Task: estimate the r2SCAN result for a (10-14) slab of Cr8NiCu3S16 [R3m].
Answer: surface energy 0.7 J/m²

Task: estimate the PBEsol+DMFT result for a (001) slab of Mn4GeS8 [F-43m] (13.9 Å film).
Answer: largest lasting moment of a d shell in the paramagnet 3.811 μB and largest instantaneous moment of a d shell 3.947 μB